DFT results

Calculations on CrPd5Te (No. 123) with r2SCAN yield a fractional change in magnetic moment per fractional change in volume of 0.33 and a bulk modulus (K) of 142 GPa.

With r²SCAN+U, we obtain for Co2Ti3Nb(PO4)6 (No. 146) a fractional change in magnetic moment per fractional change in volume of -0.01 and a bulk modulus (K) of 129 GPa.

With r²SCAN+U, we obtain for Ca2MnO3 (P-3m1) a fractional change in magnetic moment per fractional change in volume of 0.08 and a bulk modulus (K) of 129 GPa.

Calculations on MgFe3C (No. 166) with r2SCAN yield a fractional change in magnetic moment per fractional change in volume of 0.86 and a bulk modulus (K) of 139 GPa.

With r2SCAN, we obtain for NiRh2IrAl4 (No. 166) a fractional change in magnetic moment per fractional change in volume of 1.34.

With r2SCAN, we obtain for Ba8Sr6Pt (No. 148) a fractional change in magnetic moment per fractional change in volume of -0.06 and a bulk modulus (K) of 10.7 GPa.

Calculations on Ti5Sb (No. 65) with r2SCAN yield a fractional change in magnetic moment per fractional change in volume of 4.11 and a bulk modulus (K) of 110 GPa.

With r2SCAN, we obtain for V4GaAl (No. 123) a fractional change in magnetic moment per fractional change in volume of 11.6 and a bulk modulus (K) of 109 GPa.

With r2SCAN, we obtain for Ti2Co4GaAl (No. 123) a fractional change in magnetic moment per fractional change in volume of 1.94 and a bulk modulus (K) of 174 GPa.

With r2SCAN, we obtain for YbPt3 (No. 221) a fractional change in magnetic moment per fractional change in volume of -0.45 and a bulk modulus (K) of 185 GPa.

With r2SCAN, we obtain for Rh2IrPt9 (No. 123) a fractional change in magnetic moment per fractional change in volume of 19.4 and a bulk modulus (K) of 274 GPa.

Calculations on LaCo2GeP (No. 107) with r2SCAN yield a fractional change in magnetic moment per fractional change in volume of 0.97 and a bulk modulus (K) of 106 GPa.

Calculations on MgMnRh4Ga2 (No. 123) with r2SCAN yield a fractional change in magnetic moment per fractional change in volume of 0.47 and a bulk modulus (K) of 186 GPa.

Calculations on Hf3Zr3MnSn2 (No. 189) with r2SCAN yield a fractional change in magnetic moment per fractional change in volume of 1.53.

With r2SCAN, we obtain for Ta2Cr (No. 139) a fractional change in magnetic moment per fractional change in volume of 6.15 and a bulk modulus (K) of 210 GPa.

With r2SCAN, we obtain for Sc3Co2ZnIn3 (No. 174) a fractional change in magnetic moment per fractional change in volume of 1.98 and a bulk modulus (K) of 91.0 GPa.

With r²SCAN+rVV10, we obtain for TlAg2RuBr8 (No. 10) a fractional change in magnetic moment per fractional change in volume of 1.48 and a bulk modulus (K) of 20.2 GPa.

With r2SCAN, we obtain for Sc2MgZr4 (No. 65) a fractional change in magnetic moment per fractional change in volume of 11.6 and a bulk modulus (K) of 62.6 GPa.

Calculations on V2Te3 (No. 2) with r2SCAN yield a fractional change in magnetic moment per fractional change in volume of 0.42 and a bulk modulus (K) of 50.5 GPa.

With r2SCAN, we obtain for Y2FeCoSi2 (No. 115) a fractional change in magnetic moment per fractional change in volume of 2.93 and a bulk modulus (K) of 90.7 GPa.

With r2SCAN, we obtain for Ni12Ga3Si (No. 123) a fractional change in magnetic moment per fractional change in volume of 1.20 and a bulk modulus (K) of 211 GPa.

With r2SCAN, we obtain for Ni5Te4 (No. 87) a fractional change in magnetic moment per fractional change in volume of 9.76 and a bulk modulus (K) of 72.1 GPa.

Calculations on NiPdPt2 (No. 123) with r2SCAN yield a fractional change in magnetic moment per fractional change in volume of 0.51 and a bulk modulus (K) of 229 GPa.

With r²SCAN+rVV10, we obtain for Ba3AlS5 (I4/mcm) a fractional change in magnetic moment per fractional change in volume of 0.08 and a bulk modulus (K) of 44.0 GPa.

Calculations on YCo3Ga2 (No. 65) with r2SCAN yield a fractional change in magnetic moment per fractional change in volume of 1.83 and a bulk modulus (K) of 115 GPa.

With r2SCAN, we obtain for Ti3Fe8Sn (R3m) a fractional change in magnetic moment per fractional change in volume of 1.15 and a bulk modulus (K) of 138 GPa.

With r2SCAN, we obtain for Ni4RhCu4 (No. 139) a fractional change in magnetic moment per fractional change in volume of 2.65 and a bulk modulus (K) of 188 GPa.

Calculations on W3Mn3C (Fd-3m) with r2SCAN yield a fractional change in magnetic moment per fractional change in volume of 2.33 and a bulk modulus (K) of 207 GPa.

Calculations on Ca2VPt4Ge3 (No. 115) with r2SCAN yield a fractional change in magnetic moment per fractional change in volume of 1.67.

With r2SCAN, we obtain for Ba6MgZn (No. 139) a fractional change in magnetic moment per fractional change in volume of 0.33 and a bulk modulus (K) of 11.1 GPa.

With r2SCAN, we obtain for Zr2Co3Pt (No. 166) a fractional change in magnetic moment per fractional change in volume of 1.27 and a bulk modulus (K) of 165 GPa.

Calculations on TaCoIr2 (P4/mmm) with r2SCAN yield a fractional change in magnetic moment per fractional change in volume of 3.84 and a bulk modulus (K) of 274 GPa.